Crystal & Space group & System & Method & Result \\
\hline
Pt$_2$TiO$_6$ & C2/m, #12 & temperature: 300 & r2SCAN+U & lattice thermal conductivity along c at 300 K by the Boltzmann equation in r2SCAN+U 13.89 W/(m K) \\
ordered Mg$_{0.5}$Zn$_{0.5}$O & P3m1, #156 & - & r2SCAN+SOC & valence spin splitting 0.00 meV; conduction spin splitting 0.00 meV \\
IrNiSi$_4$ & R-3m, #166 & - & OFR2 & density of states within about 0.2 eV of the Fermi level 0.207 states/eV per atom \\
SrBi$_5$ & Cmmm, #65 & - & r2SCAN+rVV10 & field gradient Vzz (Sr) 2.61 ×10²¹ V/m²; field gradient's asymmetry (Sr) 0.38; quadrupole coupling size (Sr) 19.3 MHz; highest NQR line (Sr) 3.17 MHz \\